DFT results

When HfPtSSe5Sn (P1) is calculated with rVV10 (remark: doubtful: the cell and its end members may not have kept one structure), the energy of mixing from HfSnPtS6 and HfSnPtSe6 in the P312 structure is -7.264 meV/atom.